Calculated properties

Within HSE06 hybrid DFT, inverse spinel magnesium gallate (space group Imma, #74) is found to have a heat of formation of -2.2 eV atom⁻¹. Within r2SCAN meta-GGA, SnF2 (space group Fm-3m) is found to have a heat of formation of -2.3 eV atom⁻¹. Measurements on SnF2 (C2/c) find a formation enthalpy of -648.5 kJ/mol (298.15 K).